First-principles data

Formula & Symmetry & Functional & Result \\
\hline
TaNb$_3$Ru$_2$ & #65 & DFT-r2SCAN & nearest-neighbour bond length d(Nb–Ru) 2.73 angstrom; nearest-neighbour bond length d(Ta–Nb) 2.77 angstrom \\
Ta$_2$Se$_3$S$_6$ & #2 & r2SCAN+rVV10 & nearest-neighbour bond length d(Se–S) 2.22 angstrom; nearest-neighbour bond length d(Ta–S) 2.31 angstrom; smallest selenium–selenium separation d$_{min}$ 2.32 angstrom \\
Sc$_4$TiN$_5$ & #139 & DFT-r2SCAN & nearest-neighbour bond length d(Ti–N) 2.11 angstrom; nearest-neighbour bond length d(Sc–N) 2.17 angstrom \\
Sc$_2$Zn & #63 & DFT-r2SCAN & nearest-neighbour bond length d(Sc–Zn) 2.83 angstrom \\
Mg$_8$PdIn$_2$ & #71 & DFT-r2SCAN & nearest-neighbour bond length d(Mg–Pd) 2.62 angstrom; nearest-neighbour bond length d(Mg–In) 2.99 angstrom; smallest magnesium–magnesium separation d$_{min}$ 3.04 angstrom \\
Pd5Ag2Bi2 & C2/m & DFT-r2SCAN & nearest-neighbour bond length d(Pd–Bi) 2.76 angstrom; nearest-neighbour bond length d(Pd–Ag) 2.77 angstrom \\
Cs$_2$ReF$_6$ & #225 & DFT-r2SCAN & nearest-neighbour bond length d(Re–F) 1.96 angstrom; nearest-neighbour bond length d(Cs–F) 3.23 angstrom \\
SiP$_2$O$_7$ & #2 & DFT-r2SCAN & nearest-neighbour bond length d(P–O) 1.51 angstrom; nearest-neighbour bond length d(Si–O) 1.75 angstrom \\